Simulation summary

1. Nb5S4 in I4/m: r²SCAN, intrinsic part, bands filled at 300 K unconventional spin Hall conductivity (r²SCAN, spin polarisation along the spin flow) 123 ħ/e S/cm, r2SCAN SHC -79 ħ/e S/cm